formula  symmetry  theory  volume [Å³ per atom]
rhombohedral Am$_{7}$O$_{12}$  R-3  r2SCAN  14.9
tetragonal Pd$_{4}$GeSi  P4/mmm  MACE-MPA-0 (machine-learned potential)  16.3
tetragonal SnZnCuAgTe$_{4}$  I-4  r2SCAN+rVV10  29.9
orthorhombic Cu$_{4}$Ca$_{3}$Ba$_{2}$TlO$_{11}$  Pmm2  r2SCAN  13.2